Calculated properties

| Compound | Space group | System | Theory | Remark | Result | observed |
|---|---|---|---|---|---|---|
| Cd3Ti4S8Cl6 | P-3, no. 147 | - | DFT-HSE06 | - | calculated band gap Eg 0.69 eV | - |
| portlandite CaH2O2 | - | two-dimensional crystal, 2-layer | SevenNet-0+D3(BJ) (machine-learned potential) | - | cleavage energy Ecl 0.49 J/m^2 | - |
| W2B2O9 | Cmm2, no. 35 | - | DFT-r2SCAN | - | volume 16.4 A^3/atom | - |
| MgAg2In | Fm-3m, no. 225 | - | DFT-r2SCAN | - | volume 18.8 A^3/atom | - |
| NaTl-type LiZn | Fd-3m | - | DFT (LDA) | - | average DOS within approximately ±0.2 eV of the Fermi level 0.296 states/eV per atom; ⟨vF⟩ 10.29 10⁵ m/s | - |
| RbMoO2N | Cm, no. 8 | - | DFT-HSE06 | - | calculated minimum direct band gap 2.57 eV | - |
| LiAsTe2 | R-3m, no. 166 | - | r2SCAN+rVV10 | - | volume 25.3 A^3/atom | - |
| SnGeF4 | P21, no. 4 | - | r2SCAN+rVV10 | - | theoretical density 4.63 g/cm³; ΔE vs. competing phases 50 meV per atom; cohesive energy Ec 4.16 eV per atom | - |
| AgMgAlCl6 | P312, no. 149 | - | r2SCAN+rVV10 | - | theoretical density 3.04 g/cm³; ΔE vs. competing phases 27 meV per atom; cohesive energy Ec 3.52 eV per atom | - |
| NdLuO2Br2 | P4mm, no. 99 | - | r2SCAN+rVV10 | 4f moments left out | magnetic moment 0.00 μB per atom | - |
| TlSbSe2 | P1 | - | DFT-HSE06 | - | calculated minimum direct band gap 1.45 eV | TlSbSe2 (monoclinic, P21): band gap 0.82 eV (single crystal) |
| TaWC2 | P3m1, no. 156 | - | DFT (LDA) | - | volume 13.0 A^3/atom | - |
| TiAl2 | Cmmm, no. 65 | (010)-oriented surface, film thickness 18.2 Å | DFT-r2SCAN | - | average DOS within approximately ±0.2 eV of the Fermi level 0.428 states/eV per atom | - |
| delta-AuSn | P63/mmc | - | DFT-PBEsol | - | phonon resistivity ρph perpendicular to c at T = 300 K 9.945 uOhm cm; phonon contribution to the c-axis resistivity at 300 K 13.95 uOhm cm; electron-phonon coupling parameter 0.491; electronic mean free path ℓ at 300 K 10.44 nm | resistivity 8 μΩ cm (298 K), resistivity 11.1 μΩ cm (298 K) |
| RbBe2CN3 | Cmcm, no. 63 | - | r2SCAN+rVV10 | - | theoretical density 2.63 g/cm³; cohesive energy Ec 5.22 eV per atom | - |
| Cd(SeCN)2 (cadmium selenocyanate) | P21/c, no. 14 | - | an optimally tuned hybrid (PBE-based, with a spin-orbit correction) | - | excess of the minimum direct energy gap over Eg as predicted by the optimally tuned hybrid 0.03 eV | - |
| AgAuBr2Cl2 | P21/c, no. 14 | - | rev-vdW-DF2 | - | formation energy per atom -0.31 eV per atom | - |
| GaAlP2 | P-4m2 | - | DFT-PBE | - | volume 20.9 A^3/atom | - |
| RbMn2AlO6 | R-3 | - | r2SCAN+rVV10 | the magnetic order is undecided | magnetic moment 0.60 μB per atom | - |
| MoO3 (molybdic anhydride) | P21/c, no. 14 | - | DFT-HSE06 | - | calculated band gap Eg 3.12 eV | MoO3 (α): band gap 3.0 eV (approximate, reported values vary from 2.7 to 3.2 eV) |
| Bi2TeS2 | R3m, no. 160 | - | DFT-r2SCAN | - | formation energy per atom -0.36 eV per atom | - |
| ZnUO4 (zinc monouranate) | Imma, no. 74 | - | r2SCAN+rVV10 | - | formation energy per atom -2.74 eV per atom | - |
| 10^20.52 cm⁻³ Ti-doped MoSe2 from growth at 1100 °C and anion share 0.8 | - | - | VASP (PBEsol with hybrid band edges) | - | log10 of the solubility limit in cm⁻³ 19.26 | - |
| Na3LuF6 | Pm, no. 6 | - | r2SCAN+rVV10 | - | magnetic moment 0.00 μB per atom | - |
| Ba2SeCl2 | P-3m1, no. 164 | - | r2SCAN+rVV10 | - | calculated band gap Eg 3.68 eV | - |
| NaNbSiO5 | Cc, no. 9 | - | DD-r2SCANH with spin-orbit coupling | - | DD-r²SCANH direct–fundamental gap difference Eg,dir − Eg 0.00 eV | - |
| Cd2GeO4 (cadmium orthogermanate) | I4/mmm, no. 139 | - | a calculation of effective masses (r2SCAN on HSE06's structure, without spin-orbit coupling) | - | smallest principal effective mass of holes 2.55 m_0; highest hole effective mass in any crystal direction 3.36 m_0; vertical energy spacing from the valence band edge to the next band below 0.24 eV; minimum vertical separation between the two lowest conduction bands near the CBM (r2SCAN) 2.97 eV; closest approach in energy of the top valence band to the next lower band around the VBM 0.01 eV | - |
| BaFe(PO4)2 | C2/m | - | r2SCAN+U | - | theoretical density 3.93 g/cm³; ΔE vs. competing phases 53 meV per atom; total DOS at the Fermi energy 0.24 per eV per atom | - |
| rutile-type zinc(II) fluoride | - | under biaxial strain of +3% in the (001) plane | DFT-PBEsol | - | lowest zone-centre optic mode frequency (negative when imaginary) 76.22 cm^-1; direction-averaged lattice contribution to the thermal conductivity at 300 K 6.096 W/(m·K); lattice thermal conductivity perpendicular to the c axis at 300 K 4.919 W/(m·K); lattice thermal conductivity in the c direction at 300 K 8.451 W/(m·K); lattice thermal conductivity (κxx + κyy + κzz)/3 at 300 K with one isotope per element 6.149 W/(m·K) | - |
| Nb5Ga3 | I4/mcm, no. 140 | - | DFT-r2SCAN | - | theoretical density 8.32 g/cm³; ΔE vs. competing phases 10 meV per atom; cohesive energy Ec 5.50 eV per atom; total DOS at the Fermi energy 0.52 per eV per atom | - |
| TiMoRe2 | Fm-3m, no. 225 | - | DFT-r2SCAN | - | flat-surface solar absorptance 36 %; plasmonic quality factor −ε1/ε2 at 633 nm 0.04; R(633 nm) 59 %; visible light transmittance of a film 10 nm thick 16 %; polarization-dependent reflectance difference (633 nm) 0 points; average interband ε2 from 800 to 2500 nm 62.2 | - |
| PtNiSi2 | Pmn21, no. 31 | - | DFT-PBEsol | doubtful: it includes the strain energy of another functional's geometry | formation energy per atom -0.64 eV per atom | - |